Calculated properties

HSE06+SOC gives positive charge carriers (holes) in Li4BH10N3 in I2_13, no. 199 (remark: The holes are so heavy that they may hop rather than move in bands, which the calculation assumes) a highest power factor over relaxation time (300 K) of 5.5 ×10¹⁰ W/(m K² s), a highest power factor over relaxation time (600 K) of 7.1 ×10¹⁰ W/(m K² s) and a highest power factor over relaxation time (900 K) of 7.5 ×10¹⁰ W/(m K² s). r²SCAN+rVV10 predicts that SnPb2BaTe4 in P4/mmm, no. 123 has an electron effective mass of 0.15 electron masses. PET-OMat-S+D3(BJ) (machine-learned potential) gives CdGa2SnAs4 in I-42m an elastic constant C44 of 33.46 GPa, a Poisson's ratio (Hill average) of 0.315, a longitudinal speed of sound in a polycrystal of 4.132 km/s, a transverse speed of sound in a polycrystal of 2.146 km/s and an elastic Debye temperature of 242.8 K. r²SCAN with HSE06's shift gives non-crystalline germanium-tellurium-selenium (29 at.% Ge, 33 at.% Te and 38 at.% Se) (remark: a learned potential made the glass) a refractive index at 1550 nm of 3.172. DFT-HSE06 predicts that orthorhombic-I HfO2 in Pbca, no. 61 (+4.5% shear strain between [001] and [010]) has a theoretical smallest direct gap of 6.138 eV. As measured, unstrained HfO2 (phase not stated) has a smallest direct gap of 5.9 eV. r²SCAN+rVV10 predicts that a film of BaCu2O2(001) [I4_1/amd] on Cu2CdSnS4(001) [I-42m] has a work of separation of 1.13 J/m², a shortest distance across of 1.90 Å and an interface dipole of -1.50 eV. r²SCAN with HSE06 band edges predicts that a nitrogen vacancy (V_N) in LiN3 in C2/m, no. 12 (site 2d at 0 0.5 0.5, in equilibrium with the phases into which the crystal would decompose) has a formation energy with Fermi level in mid gap of -0.29 eV. DFT-r2SCAN predicts that CuLi4TeO6 in C2, no. 5 has a sizes of spin moments (with spin-orbit coupling, Cu) of 0.67 μB. DFT-r2SCAN gives PtMg3Sc4 in P4/mmm, no. 123 an absorption of a small sphere in water (400 to 700 nm) of 25 μm²/μm³ and an absorption of a small sphere in water (700 to 1350 nm) of 7.2 μm²/μm³. r²SCAN+D3(BJ) gives Ta2PtTe6 in C2/m, no. 12 (at 1 GPa) a lattice constant a of 17.09 Å, a lattice constant b of 3.612 Å, a lattice constant c of 7.994 Å, a density of 9.228 g/cm³, a mean distance to the nearest neighbour of 2.716 Å and a shortest distance from Te to its first shell of neighbours of 2.661 Å. r²SCAN+rVV10 predicts that non-crystalline germanium-silicon-tellurium (38 at.% Ge, 27 at.% Si and 35 at.% Te) (remark: a learned potential made the glass) has a harmonic heat capacity (500 K) of 0.303 J/(g K) and a harmonic heat capacity (600 K) of 0.306 J/(g K). DFT-r2SCAN gives C15 Pt2Na in Fd-3m, no. 227 a plasma frequency of 5.59 eV, a rms Fermi velocity of 7.74 ×10⁵ m/s and a resistivity times mean free path of 13.0 ×10⁻¹⁶ Ω m².